{"formula": "InSeF", "sg": "C2/m", "case": "sheet, 2 layers", "xc": "rev-vdW-DF2", "cleavage energy [J/m2]": 0.23}